* a-Ta0.8Ti0.2O2.4/GaN heterojunction: r2SCAN with hybrid band edges (remark: a learned potential made the glass; this method failed a lab check: barrier for electrons) CBO (barrier for electrons) 1.065 eV
* La6OsI10(001) surface (space group P-1), terminated by I over I and I, from the bulk band edges: HSE06 hybrid DFT surface ionization potential (IP) 4.27 eV
* Zr3PtPdNiAl3 (space group P-6): r2SCAN meta-GGA atomic volume 17.1 Å³ per atom
* BaUP2S8 (space group P42/mbc): r2SCAN+rVV10 absolute value of the spin moment μ_S at the U site (SOC included) 1.79 μB, total spin mag. moment incl. SO coupling 1.88 μB per formula unit